{"formula": "BiSr₄Te₂Br", "sg": "I4/mmm", "xc": "r2SCAN", "cell volume (Z = 2) [Å³]": 600.6}